Simulation summary

Within r2SCAN+rVV10 and r2SCAN, In2Te2S (Imm2) is found to have a 11 component of the elastic stiffness tensor in Voigt notation of 55.7 GPa, a 12 component of the elastic stiffness tensor in Voigt notation of 6.6 GPa, a 13 component of the elastic stiffness tensor in Voigt notation of 16.9 GPa, a 22 component of the elastic stiffness tensor in Voigt notation of 74.3 GPa, a 23 component of the elastic stiffness tensor in Voigt notation of 17.4 GPa and a 33 component of the elastic stiffness tensor in Voigt notation of 26.4 GPa.